Q: What does first-order quasi-harmonic phonons in HSE06 (with r2SCAN's k-mesh correction) give for Mg<sub>4</sub>P<sub>6</sub>N<sub>12</sub>Te (space group P6<sub>3</sub>mc)?
A: The HSE06 bulk modulus (Reuss average) at 300 K is 149.5 GPa, the linear expansion coefficient α averaged over 300–1000 K with the HSE06 hybrid functional is 3.1 ppm/°C, the average linear thermal expansion coefficient at 300 K (HSE06) is 1.5 ppm/°C, the HSE06-calculated mean Grüneisen constant at 300 K is 0.39, the constant-pressure heat capacity C<sub>p</sub> at 300 K (HSE06) is 347 J/(mol K) and the rate of pressure rise with temperature at constant volume (HSE06, 300 K) is 0.69 MPa/K.

Q: What does first-order quasi-harmonic phonons in HSE06 (with r2SCAN's k-mesh correction) give for WLa<sub>6</sub>O<sub>12</sub> (space group R-3)?
A: The HSE06 bulk modulus (Reuss average) at 300 K is 126.1 GPa, the linear expansion coefficient α averaged over 300–1000 K with the HSE06 hybrid functional is 10.7 ppm/°C, the average linear thermal expansion coefficient at 300 K (HSE06) is 9.8 ppm/°C, the HSE06-calculated mean Grüneisen constant at 300 K is 1.76, the constant-pressure heat capacity C<sub>p</sub> at 300 K (HSE06) is 401 J/(mol K) and the rate of pressure rise with temperature at constant volume (HSE06, 300 K) is 3.78 MPa/K.

Task: estimate the first-order quasi-harmonic phonons in HSE06 (with r2SCAN's k-mesh correction) result for zinc-blende GeSi (space group F-43m).
Answer: HSE06 bulk modulus (Reuss average) at 300 K 83.4 GPa, linear expansion coefficient α averaged over 300–1000 K with the HSE06 hybrid functional 4.9 ppm/°C, average linear thermal expansion coefficient at 300 K (HSE06) 4.0 ppm/°C, HSE06-calculated mean Grüneisen constant at 300 K 0.62, constant-pressure heat capacity C<sub>p</sub> at 300 K (HSE06) 42.8 J/(mol K) and rate of pressure rise with temperature at constant volume (HSE06, 300 K) 1.02 MPa/K

Task: estimate the first-order quasi-harmonic phonons in HSE06 (with r2SCAN's k-mesh correction) result for Sc<sub>2</sub>Ba<sub>2</sub>O<sub>5</sub> (space group Pbam).
Answer: HSE06 bulk modulus (Reuss average) at 300 K 103.3 GPa, linear expansion coefficient α averaged over 300–1000 K with the HSE06 hybrid functional 12.3 ppm/°C, average linear thermal expansion coefficient at 300 K (HSE06) 11.2 ppm/°C, HSE06-calculated mean Grüneisen constant at 300 K 1.61, constant-pressure heat capacity C<sub>p</sub> at 300 K (HSE06) 189.9 J/(mol K) and rate of pressure rise with temperature at constant volume (HSE06, 300 K) 3.55 MPa/K

Task: estimate the first-order quasi-harmonic phonons in HSE06 (with r2SCAN's k-mesh correction) result for Ca2InTaO6 (space group P21/c).
Answer: HSE06 bulk modulus (Reuss average) at 300 K 157.3 GPa, linear expansion coefficient α averaged over 300–1000 K with the HSE06 hybrid functional 9.8 ppm/°C, average linear thermal expansion coefficient at 300 K (HSE06) 8.5 ppm/°C, HSE06-calculated mean Grüneisen constant at 300 K 1.55, constant-pressure heat capacity C<sub>p</sub> at 300 K (HSE06) 202 J/(mol K) and rate of pressure rise with temperature at constant volume (HSE06, 300 K) 4.09 MPa/K